DFT results

* Cs2LiAlF6 [P-3m1], on the lattice of Cs2LiRhF6: hybrid DFT (HSE06) calculated Eg (direct) 9.124 eV